First-principles data

r2SCAN+rVV10 run on Cd3Ga2Se6 (space group R3) finished: net magnetic moment = 0.00 μB/formula unit
DFT (PBEsol) run on TiRe4OsN2 (space group P3m1) finished: net magnetic moment = 0.00 μB per formula unit
DFT (PBEsol) run on CoCu₄ (space group P1̄) finished: total magnetic moment = 0.00 μB/formula unit
r2SCAN+rVV10 run on TlCuBeSe₂ (space group Pmc2₁) finished: magnetic moment = 0.00 μB/formula unit
DFT-LDA run on IrCo₆ (space group Cmcm) (remark: another spin order may be lower) finished: net moment per formula unit = 9.4 μB
DFT (PBEsol) run on NiTaF₆ (space group Fm3̄m) (remark: another spin order may be lower) finished: magnetic moment per formula unit = 1.00 μB
hybrid DFT (HSE06) run on MgS₂O₇ (space group Cm) finished: magnetic moment = 0.00 μB per formula unit
DFT (r2SCAN) run on Co2Ru5 (space group Cmcm) (remark: the magnetic order is undecided) finished: total spin moment = 3.87 μB/formula unit
r2SCAN+U run on Ca₃Cu₅O₈ (space group P4/mmm) (remark: the magnetic order is undecided) finished: magnetic moment per formula unit = 1.00 μB
DFT (r2SCAN) run on SrAlSnH (space group P3m1) finished: magnetic moment = 0.00 μB/formula unit
DFT (r2SCAN) run on NdFe₅Ga₇ (space group Imm2) (remark: 4f moments left out) finished: net magnetic moment = 11.94 μB/formula unit
DFT (PBE) run on CsAu₄Sn₅ (space group P6̄m2) finished: magnetic moment per formula unit = 0.00 μB